1. InF₃ (indium trifluoride) (R3̄c), temperature: 300: GGA-PBEsol κL in the highest-conductivity direction (BTE, PBEsol, 300 K) 4.89 W/(m·K), PBEsol lattice thermal conductivity along the least conductive direction at 300 K 3.30 W/(m·K), PBEsol ratio of κph along the most conductive direction to κph along the least conductive at 300 K 1.5, orientation-averaged κph at 300 K with all elements monoisotopic, from PBEsol Boltzmann transport 3.83 W/(m·K), average phonon linewidth-to-frequency ratio at 300 K from the Boltzmann transport equation with PBEsol 4.8 %, thermal-conductivity-weighted median phonon mean free path Λ50 at 300 K (Boltzmann transport, PBEsol) 12.3 nm
2. ScZn₂NaS₄ (P3̄m1), temperature: 300: GGA-PBEsol κL in the highest-conductivity direction (BTE, PBEsol, 300 K) 6.84 W/(m·K), lowest directional κL at 300 K from the PBEsol phonon Boltzmann transport equation 1.86 W/(m·K), ratio of highest to lowest directional lattice thermal conductivity at 300 K from the Boltzmann transport equation with PBEsol 3.68, orientation-averaged κph at 300 K with all elements monoisotopic, from PBEsol Boltzmann transport 5.32 W/(m·K), average phonon linewidth-to-frequency ratio at 300 K from the Boltzmann transport equation with PBEsol 1.6 %, relative contribution of phonon coherences to the lattice thermal conductivity at 300 K (BTE, PBEsol) 4 %
3. ThNCl (thorium nitride chloride) (P4/nmm), temperature: 300: GGA-PBEsol κL in the highest-conductivity direction (BTE, PBEsol, 300 K) 10.79 W/(m·K), lowest directional κL at 300 K from the PBEsol phonon Boltzmann transport equation 1.99 W/(m·K), ratio of highest to lowest directional lattice thermal conductivity at 300 K from the Boltzmann transport equation with PBEsol 5.43, orientation-averaged κph at 300 K with all elements monoisotopic, from PBEsol Boltzmann transport 7.92 W/(m·K), average phonon linewidth-to-frequency ratio at 300 K from the Boltzmann transport equation with PBEsol 1.7 %, relative contribution of phonon coherences to the lattice thermal conductivity at 300 K (BTE, PBEsol) 2 %
4. Pt₃Zn₂O₈ (P6₃mc), temperature: 300: GGA-PBEsol κL in the highest-conductivity direction (BTE, PBEsol, 300 K) 19.93 W/(m·K), orientation-averaged κph at 300 K with all elements monoisotopic, from PBEsol Boltzmann transport 15.33 W/(m·K), 4ph share of the total scattering rate of heat-carrying phonons in a PBEsol phonon BTE calculation at 300 K 6 %, thermal-conductivity-weighted median phonon mean free path Λ50 at 300 K (Boltzmann transport, PBEsol) 85.1 nm
5. V₂ZrSrO₈ (I4̄), temperature: 300: GGA-PBEsol κL in the highest-conductivity direction (BTE, PBEsol, 300 K) 2.70 W/(m·K), lowest directional κL at 300 K from the PBEsol phonon Boltzmann transport equation 1.97 W/(m·K), ratio of highest to lowest directional lattice thermal conductivity at 300 K from the Boltzmann transport equation with PBEsol 1.37, orientation-averaged κph at 300 K with all elements monoisotopic, from PBEsol Boltzmann transport 2.46 W/(m·K), mean phonon linewidth-to-frequency ratio at 300 K in PBEsol 4.0 %, thermal-conductivity-weighted median phonon mean free path Λ50 at 300 K (Boltzmann transport, PBEsol) 9.6 nm